1. InGe2Te3 (Immm), (112) surface: r2SCAN+rVV10 surface energy σ 0.39 J m⁻²
2. PbZrO3 (lead zirconate) (Pbam), (010) facet, a half-occupied layer of O termination above O: DFT (r2SCAN) surface energy σ 1.04 J m⁻²
3. ordered Sn0.5Ge0.5S0.5Se0.5(100) surface (Pmmn), slab thickness = 4.0 Å: DFT (r2SCAN) (remark: doubtful: it includes the strain energy of another functional's geometry) surface energy σ 0.06 J m⁻²
4. scandium tungsten boride ScWB4 (Immm), (112) facet: DFT (r2SCAN) surface energy σ 2.11 J m⁻²